When FeCu2F9 (No. 164) is calculated with r2SCAN+U, the conventional cell volume is 160.1 Å³ and the number of formula units Z is 1.
When NaGa4 (I4/mmm) is calculated with HSE06, the unit cell volume (Z = 2) is 201.4 Å³.
When Ni2La2GeAs (No. 38) is calculated with r²SCAN, the volume of the conventional unit cell (Z = 2) is 250.6 Å³.
We ran HISS on BeZnGe2Bi4 (No. 82) and found that its volume of the unit cell is 467.2 Å³ and its number of formula units Z is 2.
We ran MACE-MPA-0 (machine-learned potential) on YCoOsGe2 (I-4m2) and found that its cell volume V is 171.2 Å³ and its number of atoms in the cell is 10.
We ran r2SCAN+SOC on Ga7PSb6 (No. 119) and found that its volume of the unit cell (Z = 2) is 769.9 Å³.
When fluorite TiO2 (Fm-3m) is calculated with PBE, the cell volume is 112.9 Å³ and the number of formula units Z is 4.
When Al2InP2As (No. 44) is calculated with PET-OMat-S+D3(BJ) (machine-learned potential), the volume of the unit cell (12 atoms) is 271.4 Å³ and the volume per atom is 22.62 Å³.
We ran LDA on ReW2S5Te (No. 8) and found that its volume of the conventional unit cell is 330.4 Å³ and its number of atoms in the cell is 18.
We ran r²SCAN on Ni4AgO8 (No. 87) and found that its conventional cell volume (Z = 2) is 250.6 Å³ and its volume per atom is 9.640 Å³.
When AgIn3 (P-6m2) is calculated with PBEsol, the unit cell volume is 90.82 Å³ and the number of formula units Z is 1.
We ran revTPSS on Al3Mo4Ge5 (No. 1) and found that its unit cell volume (Z = 1) is 177.2 Å³ and its volume per atom is 14.77 Å³.
We ran HSE06 on Sn4Ir4Ti4Li3Na (No. 215) and found that its unit cell volume is 249.2 Å³, its number of formula units Z is 1 and its volume per atom is 15.57 Å³.
When SnAuMgLi (No. 216) is calculated with r²SCAN, the unit-cell volume is 290.9 Å³ and the number of formula units Z is 4.
We ran r²SCAN on AuPdFe2 (No. 99) and found that its volume of the unit cell is 57.20 Å³ and its number of atoms in the cell is 4.
We ran rev-vdW-DF2 on GaInSSe (No. 186) and found that its unit cell volume is 206.6 Å³, its number of atoms in the cell is 8 and its volume per atom is 25.83 Å³.